Tl4CdHgSi2Te8 [P-42m] by vdW-DF-cx (remark: doubtful) -> electron band mass 0.17 m₀
Y3AlSb4 [R3m, #160] by MS-PBEl -> electron band mass 0.14 m₀
CsCoRe2O8 [C2/m] by r2SCAN+U -> electron band mass 3.70 m₀
Rb2Cu(O2)Cl4 [I4/mmm, #139] by r2SCAN+rVV10 -> electron band mass 2.90 m₀
YCuS2 [C2/m], on the lattice of YCuSe2 by HSE12s (remark: doubtful) -> electron band mass 0.91 m₀
MnGeF6 [R-3, #148] by r2SCAN+U -> electron band mass 0.60 m₀
Fr2NaCrH6 [P-3m1, #164] by r2SCAN -> electron band mass 1.00 m₀
Ba4Mg(CN2)4F2 [P21/c, #14] by r2SCAN -> electron band mass 2.00 m₀